DFT results

r2SCAN gives Hf₂Ti₄ZnAl in I4/mmm, no. 139 a magnetic moment of 0.00 μB/formula unit.
r2SCAN gives B19 TiAu martensite (remark: other calculations of this phase find no net moment) a total magnetic moment of 1.14 μB/formula unit.
r2SCAN gives Hf₁₂TlInGe₄C₆ in P6̄, no. 174 a net moment of 0.00 μB per formula unit.
r2SCAN gives Hf₃CN in R3m, no. 160 a magnetic moment of 0.00 μB per formula unit.